DFT results

We ran r²SCAN+rVV10 on Cd2TeSe (space group P-4m2) and found that its gravimetric heat capacity (T = 300 K) is 0.225 J/(g K).
We ran DFT (r2SCAN) on monoclinic HfO2 (space group P21/c) and found that its gravimetric heat capacity (T = 300 K) is 0.271 J/(g K).
We ran DFT (r2SCAN) on corundum-type Mg4Ta2O9 (space group P-3c1) and found that its gravimetric heat capacity (T = 300 K) is 0.466 J/(g K).